Simulation summary

With r2SCAN+rVV10, we obtain for WSi₂(101) deposited on Al₄CO₄(010) (remark: this method failed a lab check: work of separation) a work of interfacial separation of 1.15 J/m2.
Calculations on TaO₂(100) deposited on Nb₂AlC(0001) with r2SCAN+rVV10 yield a work of interfacial separation of 3.01 J/m2, a shortest distance across the interface of 2.07 Å and a Φ(film) − Φ(substrate) of -0.09 eV.
With r2SCAN+rVV10, we obtain for Na(100) deposited on InTe(100) a work of interfacial separation of 0.777 J/m2, a shortest distance across the interface of 2.94 Å and a Φ(film) − Φ(substrate) of -1.77 eV.
With r2SCAN+rVV10, we obtain for Pd₄S(100) deposited on Ba₃GeO(010) (remark: this method failed a lab check: work of separation) a work of interfacial separation of 1.95 J/m2.